- SnLa8As5 (space group #82): r2SCAN+rVV10 (ρλ)_max (worst transport axis) 43.4 ×10⁻¹⁶ Ω m²